[r2SCAN+rVV10] Sr2ZnBiSb (space group Cmc21), at 600 K: frequency below which heat is carried in 100 nm grains (50%) = 31 cm-1, frequency below which heat is carried in 100 nm grains (90%) = 103 cm-1